Calculated properties

| Crystal | Symmetry | Functional | Remark | Total spin moment [μB per formula unit] |
|---|---|---|---|---|
| Cd2Mn3O8 | #12 | PBE+U | - | 9.00 |
| Fe5Co4Mn | #123 | DFT-PBEsol | another spin order may be lower | 20.72 |